Crystal; Space group; Case; Functional; Surface electron affinity [eV]; lab value
HfCaO3(11-20) surface; R-3, rhombohedral; 8.3 Å thick film; HISS; 1.67; -
CrSrF4(100) surface; I4/mcm, tetragonal; terminated by 2 F, with SrCr beneath, from the bulk band edges; DFT-HSE06; 1.96; -
Al3AgAs2Se2(114) surface; P-4m2, tetragonal; Al3AgAs2Se2-terminated, with Al3AgAs2Se2 beneath, from the bulk band edges; DFT-r2SCAN; 3.81; -
marcasite LiO2; Pnnm; (010) surface, ending in O over Li, from the bulk band edges; DFT-HSE06; 4.49; -
monoclinic CaGe2O5(10-1) surface; -; terminated by a half-occupied layer of GeO2, with O beneath, from the bulk band edges; DFT-r2SCAN; 3.65; -
Mn2LaO5(010) surface; Pbam, orthorhombic; terminated by 2 O, with La beneath, from the bulk band edges; r2SCAN+U; 4.88; -
C34H18O20Sr5; P-1; (001) surface, ending in 2 H over half a plane of H, 2 C and 2 C, from the bulk band edges; r2SCAN+rVV10; 1.99; -
T-La2CuO4; I4/mmm; (101) surface, ending in O over La, from the bulk band edges; DFT-HSE06; 1.76; -
Na2Se2(0001) surface; P6_3/mmc, hexagonal; terminated by a half-occupied layer of Na, with Se beneath, from the bulk band edges; r2SCAN+rVV10; 2.75; -
K2CsBr3(010) surface; Immm, orthorhombic; 6.9 Å thick film; r2SCAN+D4; 0.95; -
CsHgInCl6; P312; (11-20) surface, 10.1 Å film; DFT-PBEsol; 4.47; -
Sn2CdBeP4(101) surface; I-4, tetragonal; terminated by a half-occupied layer of Cd, with P beneath, from the bulk band edges; DFT-r2SCAN; 3.80; -
Bi2GeS4(011) surface; Pnma, orthorhombic; S-terminated, with BiS beneath, from the bulk band edges; DFT-HSE06; 4.14; -
chalcopyrite ZnSnP2; I-42d; (101) surface, ending in half a plane of P over Zn, from the bulk band edges; DFT-HSE06; 3.48; ZnSnP2 (chalcopyrite, I-42d): surface electron affinity = 4.25 eV
KNa2P3O9; P-1; (001) surface, ending in O over 2 O, from the bulk band edges; DFT-HSE06; 0.70; -
SnCs2Cl3Br(100) surface; I4mm, tetragonal; 11.0 Å thick film; DFT-PBEsol; 2.48; -